DFT results

formula, symmetry, theory, remark, ΔE_mix vs. C2/m AsS and C2/m AsO [meV/atom]
As2SO, P-1, r²SCAN+D3(BJ), doubtful: the cell and its end members may not have kept one structure, 30.58